HSE06 with spin-orbit coupling where it matters, at 300 K run on AlAuSe2 (space group I-42d) finished: n-type DOS effective mass m_d* at the HSE06 level = 0.12 m0